Calculated properties

CaIrB (space group #64) | DFT-r2SCAN | ρ 7.49 g/cc | energy relative to competing phases 16 meV/atom | E$_{coh}$ 5.77 eV/atom | electronic DOS g(E$_{F}$) 0.29 per eV per atom
Tl$_{2}$SrO$_{2}$ (space group #166) | DD-r2SCANH with spin-orbit coupling | lowest direct band-to-band transition energy minus band gap in DD-r2SCANH 0.18 eV